Computed values

According to r2SCAN + spin-orbit coupling, electrons in Ta2Rh2GaSb in I-42d (remark: The undoped crystal's own electrons and holes change the coefficient by 10 μV/K or more up to 10¹⁸ per cm³ at 900 K, and the second set's often at heavier doping and lower temperature too. Those values hang on the gap, and on giving electrons and holes the same relaxation time. HSE06 gives these bands a gap of 1.27 eV) has a highest power factor over relaxation time (300 K) of 7.1 ×10¹⁰ W/(m K² s), a highest power factor over relaxation time (600 K) of 19 ×10¹⁰ W/(m K² s) and a highest power factor over relaxation time (900 K) of 28 ×10¹⁰ W/(m K² s).
At the vdW-DF-C09 level, TaPCl in Cm (+2% biaxial strain in the (001) plane) shows a volume of 19.0 Å³/atom.
According to r²SCAN, tetragonal La<sub>2</sub>Fe<sub>14</sub>C in P4<sub>2</sub>/mnm, tetragonal has a formation energy of 0.04 eV/atom.
At the r2SCAN+rVV10 level, tetragonal In<sub>4</sub>SnTe<sub>3</sub> in I4/mcm, tetragonal shows an electrons per atom (filled shells, In 5s) of 1.6, a band centre from the Fermi level (filled shells, In 5s) of -4.37 eV, an electrons per atom (filled shells, In 5p) of 1.4, an electrons per atom (filled shells, Sn 5s) of 1.9, a band centre from the Fermi level (filled shells, Sn 5s) of -6.63 eV and an electrons per atom (filled shells, Sn 5p) of 1.9.
According to GGA-PBEsol, Sr3V2O8 in R-3m (+3% biaxial strain in the (0001) plane, other dimensions held) has an energy relative to the unstrained cell of 11.68 meV/atom and a mean in-plane stress, positive in tension of 4.509 GPa.
At the GGA-PBEsol level, LaScAl2O6 in P-3m1 shows an onset of strong absorption (10 per μm) of 4.196 eV, a reflectance at 589 nm of 13.33 %, a refractive index at 589 nm of 2.150, an extinction coefficient at 589 nm of 0.000, a refractive index at 193 nm of 2.518 and an extinction coefficient at 193 nm of 1.004.
At the r2SCAN+rVV10 level, trigonal BaMg<sub>2</sub>Bi<sub>2</sub>(0001) deposited on orthorhombic PdP<sub>2</sub>O<sub>6</sub>(010) shows a shortest distance across of 1.91 Å.
At the r2SCAN+rVV10 level, monoclinic Y<sub>6</sub>Bi<sub>2</sub>Sb<sub>3</sub>Te in C2/m, monoclinic shows a plasma frequency of 3.01 eV, a rms Fermi velocity of 7.28 ×10⁵ m/s, a resistivity times mean free path of 40.0 ×10⁻¹⁶ Ω m², a lowest plasma frequency of 2.86 eV, a highest plasma frequency of 3.11 eV and a resistivity times mean free path along best axis of 37.3 ×10⁻¹⁶ Ω m².
At the r²SCAN level, cubic La<sub>3</sub>YN<sub>4</sub> in Pm-3m, cubic shows an electron density of states mass of 0.63 m_e, an effective density of conduction states at 300 K of 1.3e+19 per cm³, a distance to the next conduction band of 0.00 eV, a hole mass of 0.62 m_e, a hole density of states mass of 1.1 m_e and an effective density of valence states at 300 K of 3.1e+19 per cm³.
According to HSE, Ce2MnSe4 in P21 has a theoretical band gap of 2.09 eV.
At the r2SCAN+rVV10 level, tetragonal CaMoO<sub>4</sub>(001) deposited on rhombohedral Bi<sub>2</sub>Te<sub>3</sub>(0001) shows a work of separation of 0.269 J/m², a shortest distance across of 3.15 Å and an interface dipole of 0.272 eV.
At the r²SCAN level, orthorhombic SrCaMnS<sub>3</sub> in Pnma, orthorhombic shows an energy above hull of 63 meV/atom, a cohesive energy of 4.61 eV/atom and a density of 3.37 g/cm³.
At the GW (G0W0 from r2SCAN) level, chalcopyrite zinc tin nitride in I-42d, tetragonal shows a quasiparticle weight at valence top of 0.70 and a quasiparticle weight at conduction bottom of 0.73.
At the dielectric-dependent PBE0 level, amorphous Si0.7Hf0.3O2 on monolayer WSe2 (remark: a learned potential made the glass; this method failed its lab check) shows a theoretical insulator gap of 8.446 eV.
At the GGA-PBEsol level, cubic Ba<sub>2</sub>ZnWO<sub>6</sub> (barium zinc tungstate) in Fm-3m, cubic shows a median energy of the optical transitions of 7.632 eV.
According to r²SCAN, rhombohedral BaAlF<sub>6</sub> in R-3m, rhombohedral has a mean Bader charge (Ba) of 1.78 e and a mean Bader charge (F) of -0.74 e.
According to r²SCAN, orthorhombic Sr(BH<sub>4</sub>)<sub>2</sub> (strontium tetrahydroborate) in Pbcn, orthorhombic (remark: without LO-TO splitting) has a highest zone-center phonon frequency of 2456 cm-1.
According to r²SCAN, ScCu9Sn2 in R-3m has a states at the Fermi level per eV per atom of its element (Sc 3d) of 1.44, a states at the Fermi level per eV per atom of its element (Cu 3d) of 0.14, a states at the Fermi level per eV per atom of its element (Sn 5s) of 0.089 and a states at the Fermi level per eV per atom of its element (Sn 5p) of 0.43.
At the r2SCAN+U and HSE06 level, monoclinic MgMnO(PO<sub>4</sub>) in Cc, monoclinic (remark: signs depend on the cell's orientation) shows a piezoelectric strain coefficient (d11) of -4.5 pC/N, a piezoelectric strain coefficient (d12) of 0.5 pC/N, a piezoelectric strain coefficient (d13) of 1.5 pC/N, a piezoelectric strain coefficient (d15) of 0.8 pC/N, a piezoelectric strain coefficient (d24) of -4.8 pC/N and a piezoelectric strain coefficient (d26) of 1.0 pC/N.
According to r²SCAN, tetragonal ZrTiSi in P4/nmm, tetragonal has a net magnetic moment of 0.00 μB/atom.
At the r2SCAN+rVV10 level, Bi2WO4(TeO3)2 in C2/c shows a bulk over shear modulus of 2.06, a longitudinal sound speed of 3.61 km/s, a transverse sound speed of 1.96 km/s, a mean sound speed of 2.19 km/s, a Debye temperature of 269 K and a minimum lattice thermal conductivity of 0.71 W/(m K).
At the r²SCAN level, tetragonal CaNi<sub>4</sub>Zn<sub>8</sub> in I4/mmm, tetragonal shows a resistivity times mean free path along worst axis of 17.6 ×10⁻¹⁶ Ω m².
At the r2SCAN+SOC level, SrLaPd2 in P4/mmm shows a density of states within about 0.2 eV of the Fermi level of 0.487 states/eV per atom.
At the r2SCAN with HSE06 band edges level, a Li<sub>i</sub> center in monoclinic WO<sub>3</sub> (tungstic oxide) in P2<sub>1</sub>/c, monoclinic shows a transition level below conduction band (+1/0) of 0.02 eV.